Simulation summary

r2SCAN meta-GGA gives Fe$_{2}$NiSe$_{4}$ in #12 a site-resolved magnetic moment (Ni) of -0.88 μ_B and a site-resolved magnetic moment (Fe) of 2.78 μ_B. In experiments on Fe2NiSe4 (C2/m), the ordered moment is 1.9 μB (Cr3S4 type, powder, for Fe, 4.2 K, Fe in 2(c) sites, neutron diffraction).
TM gives Al$_{4}$Ti$_{2}$Ta in #139 a mean density of states in a window of roughly ±0.2 eV centred on E$_{F}$ of 0.553 states/eV per atom.
r²SCAN+rVV10 predicts that a film of monoclinic ZrO$_{2}$(11-1) on tetragonal HgCdTe$_{2}$(001) [zincblende (100)] has a work of separation W$_{sep}$ of 0.35 J/m^2, a minimum distance across the interface d$_{min}$ of 2.49 Å and a dipole potential step across the interface of -0.07 eV.
r2SCAN meta-GGA gives Sn$_{2}$BiBa$_{3}$O$_{9}$ in #164 a real part of the dielectric function at 633 nm of 4.5 and an imaginary part of the dielectric function at 633 nm of 0.12.